Calculated properties

NaMgZn2F8 [C2/m] was studied in r²SCAN, where its distance to the convex hull equals 34 meV per atom, its cohesive energy (E_coh) equals 3.80 eV atom⁻¹, its DOS at EF equals 0.43 per eV per atom, its bare Sommerfeld coefficient equals 12.0 mJ/(mol K²) and its ρ equals 3.90 g/cm³.